We ran HSE06 + spin-orbit coupling on Al0.3125Ga0.6875As0.9375Sb0.0625/Hg0.4375Zn0.5Mg0.0625S0.875Te0.125 on GaAs(110) (remark: this method failed a lab check: barrier for electrons) and found that its electron barrier from Al0.3125Ga0.6875As0.9375Sb0.0625 into Hg0.4375Zn0.5Mg0.0625S0.875Te0.125 is -0.869 eV. When the interface of GaP with AlP0.8125As0.1875 on a (001) Al0.3125Ga0.6875P substrate is calculated with HSE06 + spin-orbit coupling, the electron barrier from GaP into AlP0.8125As0.1875 is -0.589 eV, the hole barrier from GaP into AlP0.8125As0.1875 is 0.440 eV, the calculated bandgap of GaP is 2.195 eV and the calculated bandgap of AlP0.8125As0.1875 is 2.046 eV. We ran HSE06 + spin-orbit coupling on the interface of In0.125Ga0.875As0.125Sb0.875 with In0.125Al0.875As0.1875Sb0.8125 on a (001) GaSb substrate and found that its electron barrier from In0.125Ga0.875As0.125Sb0.875 into In0.125Al0.875As0.1875Sb0.8125 is 0.635 eV, its hole barrier from In0.125Ga0.875As0.125Sb0.875 into In0.125Al0.875As0.1875Sb0.8125 is 0.447 eV, its calculated bandgap of In0.125Ga0.875As0.125Sb0.875 is 0.404 eV and its calculated bandgap of In0.125Al0.875As0.1875Sb0.8125 is 1.49 eV. We ran HSE06 + spin-orbit coupling on the interface of Ga0.1875In0.8125P with In0.75Al0.25As0.0625P0.9375 on a (110) InP substrate and found that its electron barrier from Ga0.1875In0.8125P into In0.75Al0.25As0.0625P0.9375 is 0.249 eV, its hole barrier from Ga0.1875In0.8125P into In0.75Al0.25As0.0625P0.9375 is 0.073 eV, its calculated bandgap of Ga0.1875In0.8125P is 1.310 eV and its calculated bandgap of In0.75Al0.25As0.0625P0.9375 is 1.632 eV. We ran HSE06 + spin-orbit coupling on the interface of InAs with Al0.6875Ga0.3125As0.375Sb0.625 on a (001) InP substrate and found that its electron barrier from InAs into Al0.6875Ga0.3125As0.375Sb0.625 is 1.20 eV, its hole barrier from InAs into Al0.6875Ga0.3125As0.375Sb0.625 is -0.127 eV, its calculated bandgap of InAs is 0.319 eV and its calculated bandgap of Al0.6875Ga0.3125As0.375Sb0.625 is 1.39 eV. We ran HSE06 + spin-orbit coupling on the interface of Ga0.625Al0.375As with In0.125Al0.125Ga0.75As0.8125P0.1875 on a (001) GaAs substrate and found that its electron barrier from Ga0.625Al0.375As into In0.125Al0.125Ga0.75As0.8125P0.1875 is -0.236 eV, its hole barrier from Ga0.625Al0.375As into In0.125Al0.125Ga0.75As0.8125P0.1875 is -0.100 eV, its calculated bandgap of Ga0.625Al0.375As is 1.812 eV and its calculated bandgap of In0.125Al0.125Ga0.75As0.8125P0.1875 is 1.477 eV. We ran HSE06 + spin-orbit coupling on the interface of Ge with Al0.0625Ga0.9375P0.6875Sb0.3125 on a (110) GaAs substrate (remark: this method failed a lab check: barrier for electrons) and found that its electron barrier from Ge into Al0.0625Ga0.9375P0.6875Sb0.3125 is 0.324 eV. When the interface of Ga0.8125Al0.1875As with Ga0.1875Al0.8125As on a (001) GaAs substrate is calculated with HSE06 + spin-orbit coupling, the electron barrier from Ga0.8125Al0.1875As into Ga0.1875Al0.8125As is 0.067 eV, the hole barrier from Ga0.8125Al0.1875As into Ga0.1875Al0.8125As is 0.366 eV, the calculated bandgap of Ga0.8125Al0.1875As is 1.534 eV and the calculated bandgap of Ga0.1875Al0.8125As is 1.967 eV. When GaAs/In0.1875Al0.5Ga0.3125As on GaAs(110) is calculated with HSE06 + spin-orbit coupling, the electron barrier from GaAs into In0.1875Al0.5Ga0.3125As is 0.266 eV, the hole barrier from GaAs into In0.1875Al0.5Ga0.3125As is 0.170 eV, the calculated bandgap of GaAs is 1.304 eV and the calculated bandgap of In0.1875Al0.5Ga0.3125As is 1.740 eV. We ran HSE06 + spin-orbit coupling on the interface of InP with In0.9375Al0.0625As0.1875P0.8125 on a (001) InP substrate and found that its electron barrier from InP into In0.9375Al0.0625As0.1875P0.8125 is -0.005 eV, its hole barrier from InP into In0.9375Al0.0625As0.1875P0.8125 is -0.074 eV, its calculated bandgap of InP is 1.384 eV and its calculated bandgap of In0.9375Al0.0625As0.1875P0.8125 is 1.306 eV. We ran HSE06 + spin-orbit coupling on the interface of AlP with GaP0.8125As0.1875 on a (001) AlP substrate and found that its electron barrier from AlP into GaP0.8125As0.1875 is 0.599 eV, its hole barrier from AlP into GaP0.8125As0.1875 is -0.749 eV, its calculated bandgap of AlP is 2.250 eV and its calculated bandgap of GaP0.8125As0.1875 is 2.100 eV. When the interface of AlP0.6875As0.3125 with Ga0.8125In0.1875P on a (001) GaAs substrate is calculated with HSE06 + spin-orbit coupling, the electron barrier from AlP0.6875As0.3125 into Ga0.8125In0.1875P is 0.387 eV, the hole barrier from AlP0.6875As0.3125 into Ga0.8125In0.1875P is -0.419 eV, the calculated bandgap of AlP0.6875As0.3125 is 1.880 eV and the calculated bandgap of Ga0.8125In0.1875P is 1.849 eV. When the interface of Ge0.03125Si0.96875 with Ge0.40625Si0.59375 on a (001) Ge0.03125Si0.96875 substrate is calculated with HSE06 + spin-orbit coupling, the electron barrier from Ge0.03125Si0.96875 into Ge0.40625Si0.59375 is 0.137 eV, the hole barrier from Ge0.03125Si0.96875 into Ge0.40625Si0.59375 is -0.395 eV, the calculated bandgap of Ge0.03125Si0.96875 is 1.105 eV and the calculated bandgap of Ge0.40625Si0.59375 is 0.847 eV. We ran HSE06 + spin-orbit coupling on the interface of Ga0.1875Al0.8125As with In0.5625Al0.4375As0.125P0.875 on a (001) GaAs substrate and found that its electron barrier from Ga0.1875Al0.8125As into In0.5625Al0.4375As0.125P0.875 is 0.030 eV, its hole barrier from Ga0.1875Al0.8125As into In0.5625Al0.4375As0.125P0.875 is 0.126 eV, its calculated bandgap of Ga0.1875Al0.8125As is 1.967 eV and its calculated bandgap of In0.5625Al0.4375As0.125P0.875 is 2.124 eV. When the interface of In0.25Ga0.75As0.1875Sb0.8125 with In0.25Al0.75As0.1875Sb0.8125 on a (001) GaSb substrate is calculated with HSE06 + spin-orbit coupling, the electron barrier from In0.25Ga0.75As0.1875Sb0.8125 into In0.25Al0.75As0.1875Sb0.8125 is 0.761 eV, the hole barrier from In0.25Ga0.75As0.1875Sb0.8125 into In0.25Al0.75As0.1875Sb0.8125 is 0.319 eV, the calculated bandgap of In0.25Ga0.75As0.1875Sb0.8125 is 0.335 eV and the calculated bandgap of In0.25Al0.75As0.1875Sb0.8125 is 1.42 eV. We ran HSE06 + spin-orbit coupling on GaSb/In0.1875Ga0.8125Sb on In0.1875Al0.8125Sb(001) and found that its electron barrier from GaSb into In0.1875Ga0.8125Sb is -0.0720 eV, its hole barrier from GaSb into In0.1875Ga0.8125Sb is 0.0451 eV, its calculated bandgap of GaSb is 0.305 eV and its calculated bandgap of In0.1875Ga0.8125Sb is 0.278 eV. We ran HSE06 + spin-orbit coupling on the interface of Ga0.5625In0.4375As with GaSb0.375As0.625 on a (001) InP substrate and found that its electron barrier from Ga0.5625In0.4375As into GaSb0.375As0.625 is 0.341 eV, its hole barrier from Ga0.5625In0.4375As into GaSb0.375As0.625 is -0.331 eV, its calculated bandgap of Ga0.5625In0.4375As is 0.627 eV and its calculated bandgap of GaSb0.375As0.625 is 0.637 eV. When the interface of Ga0.5In0.5P with In0.6875Al0.1875Ga0.125As0.4375P0.5625 on a (001) GaAs substrate is calculated with HSE06 + spin-orbit coupling, the electron barrier from Ga0.5In0.5P into In0.6875Al0.1875Ga0.125As0.4375P0.5625 is -0.229 eV, the hole barrier from Ga0.5In0.5P into In0.6875Al0.1875Ga0.125As0.4375P0.5625 is -0.278 eV, the calculated bandgap of Ga0.5In0.5P is 1.94 eV and the calculated bandgap of In0.6875Al0.1875Ga0.125As0.4375P0.5625 is 1.43 eV. When the interface of In0.1875Al0.8125As0.3125P0.5Sb0.1875 with In0.3125Al0.6875As0.8125P0.1875 on a (001) GaAs substrate is calculated with HSE06 + spin-orbit coupling, the electron barrier from In0.1875Al0.8125As0.3125P0.5Sb0.1875 into In0.3125Al0.6875As0.8125P0.1875 is 0.097 eV, the hole barrier from In0.1875Al0.8125As0.3125P0.5Sb0.1875 into In0.3125Al0.6875As0.8125P0.1875 is 0.056 eV, the calculated bandgap of In0.1875Al0.8125As0.3125P0.5Sb0.1875 is 1.664 eV and the calculated bandgap of In0.3125Al0.6875As0.8125P0.1875 is 1.817 eV. We ran HSE06 + spin-orbit coupling on the interface of InP with MgSe0.75S0.25 on a (110) InP substrate (remark: this method failed a lab check: barrier for electrons) and found that its electron barrier from InP into MgSe0.75S0.25 is 0.771 eV. When the interface of β-Ga2O3 with β-Ga1.75In0.25O3 on a (−201) β-AlIn0.25Ga0.75O3 substrate is calculated with a dielectric-dependent hybrid + spin-orbit coupling, the electron barrier from β-Ga2O3 into β-Ga1.75In0.25O3 is -0.0460 eV, the calculated bandgap of β-Ga2O3 is 5.10 eV and the calculated bandgap of β-Ga1.75In0.25O3 is 4.90 eV. We ran HSE06 + spin-orbit coupling on the interface of Ga0.9375Al0.0625Sb with GaSb on a (001) InAs substrate and found that its electron barrier from Ga0.9375Al0.0625Sb into GaSb is -0.0148 eV, its hole barrier from Ga0.9375Al0.0625Sb into GaSb is -0.0267 eV, its calculated bandgap of Ga0.9375Al0.0625Sb is 0.652 eV and its calculated bandgap of GaSb is 0.610 eV. When the interface of PbSnO3 with KSb0.25Nb0.75O3 on a (001) KSb0.25Nb0.75O3 substrate is calculated with a dielectric-dependent hybrid + spin-orbit coupling (remark: this method failed a lab check: barrier for electrons), the electron barrier from PbSnO3 into KSb0.25Nb0.75O3 is -0.633 eV. We ran HSE06 + spin-orbit coupling on the interface of GaN with In0.1875Al0.5Ga0.3125N on a (0001) GaN substrate and found that its electron barrier from GaN into In0.1875Al0.5Ga0.3125N is 0.021 eV, its calculated bandgap of GaN is 3.223 eV and its calculated bandgap of In0.1875Al0.5Ga0.3125N is 3.369 eV.